DFT results

r2SCAN gives Pd2CuIn [P4/mmm] a unit cell volume of 60.96 Å³ and a number of atoms in the cell of 4.
SevenNet-0 (machine-learned potential) gives WAl4 [I4/m] a unit cell volume (10 atoms) of 152.5 Å³.
vdW-DF2 predicts that strontium thiogallate [Fddd] has a unit cell volume of 5737 Å³ and a number of atoms in the cell of 224.
r²SCAN+rVV10 predicts that thorium triselenide [P2_1/m] has a unit cell volume of 232.5 Å³ and a number of formula units Z of 2.